Computed values

Calculations on the potassium lithium lead oxide K$_2$Li$_{14}$Pb$_3$O$_{14}$ in Immm with r2SCAN yield a compression modulus of 79 GPa.

With HSE06, we obtain for the francium molybdenum fluoride Fr$_2$MoF$_6$ in I4/mmm a theoretical direct band gap of 2.32 eV.

With r2SCAN+rVV10, we obtain for the thallium strontium tin chloride Tl$_2$SrSnCl$_6$ in R3 an effective hole mass parallel to the ab plane of 1.9 m_0 and a c-axis hole effective mass of 8.1 m_0.

Calculations on mercury tetraborate in Cmcm with PBEsol yield a conduction-band effective mass of 0.77 m_0.

With HSE06 with spin–orbit coupling, we obtain for electron carriers in C$_4$H$_5$ON$_2$I in P$\bar{1}$ a Seebeck coefficient at 600 K and a carrier concentration of 1e+18 cm⁻³ of -724 uV/K, a Seebeck coefficient at 600 K and a carrier concentration of 1e+19 cm⁻³ of -526 uV/K, a Seebeck coefficient at 600 K and a carrier concentration of 1e+20 cm⁻³ of -328 uV/K and a Seebeck coefficient at 600 K and a carrier concentration of 1e+21 cm⁻³ of -135 uV/K.

Calculations on the molybdenum ruthenium silicide Mo$_2$RuSi in Immm with r2SCAN yield a product of resistivity and electron mean free path along the least favourable axis of 19.5 ×10⁻¹⁶ Ω m².

With HISS, we obtain for NbMnAl in P63/mmc an electronic DOS in a window of about ±0.2 eV centered on the Fermi energy of 0.397 states/eV per atom, a near-E$_F$ spin polarization of 7.28 % and a maximum local spin moment of 3.910 Bohr magnetons.

Calculations on monoclinic double perovskite Sr$_2$CrSbO$_6$ in C2/m with r2SCAN+U yield an energy above the hull (EAH) of 0.0 meV atom⁻¹, a ρ$_{calc}$ of 6.03 g/cm^3 and a formation energy with SOC of -2.614 eV per atom.

With r2SCAN, we obtain for LaRhSi2 in Cmcm a Drude plasma frequency of 4.6 eV, an rms electron speed at E$_F$ of 0.59 ×10⁶ m/s, a D(E$_F$) including both spins of 0.46 per eV per atom, a λ of 0.70, a transport electron-phonon coupling constant of 0.71 and an energy below which phonons contribute 50% of the transport coupling constant λ$_{tr}$ of 14 meV.

Calculations on FrFe2Te3 in Cmcm with r2SCAN yield a T$_{ord}$ (mean field) of 1540 K, a paramagnetic Curie temperature θ$_p$ of -864 K, a width of the magnon spectrum of 258 meV and a spin-wave velocity along the fastest direction of 75 km/s.

Calculations on electron carriers in yttrium zinc platinum oxide Y$_2$ZnPtO$_6$ in P2$_1$/c with HSE06 with spin–orbit coupling yield a Seebeck coefficient at 300 K and a carrier concentration of 1e+18 cm⁻³ of -619 uV/K, a Seebeck coefficient at 300 K and a carrier concentration of 1e+19 cm⁻³ of -422 uV/K, a Seebeck coefficient at 300 K and a carrier concentration of 1e+20 cm⁻³ of -230 uV/K and a Seebeck coefficient at 300 K and a carrier concentration of 1e+21 cm⁻³ of -79 uV/K.

With r2SCAN, we obtain for BaTaF7 in P21/m (at 300 K) a median phonon MFP for thermal transport of 2.3 nm, a median group velocity v$_g$ of the heat carriers of 1.7 km/s and a median lifetime of heat-carrying phonons of 1.4 ps.

Calculations on neutral interstitial phosphorus in Ga$_3$BP$_4$ in Amm2 (32-atom supercell, elemental reference states) with PBEsol+D3 (remark: doubtful: it includes the strain energy of another functional's geometry) yield a formation enthalpy of 0.6 eV.

Calculations on Na3Ag3CoCl8 in R-3m with r2SCAN+U yield a minimum Co–Cl interatomic distance of 2.49 Å, a minimum Ag–Cl interatomic distance of 2.77 Å and a minimum Na–Cl interatomic distance of 2.77 Å.

With r2SCAN, we obtain for a neutral B vacancy in Ba3B6O11F2 in P21 (site 2a at 0.29 0.38 0.2, B-rich) a formation enthalpy of 9.1 eV.

With r2SCAN, we obtain for intermetallic CaPtBi in P6$_3$mc a density of states at the Fermi energy of 0.71 per eV per atom.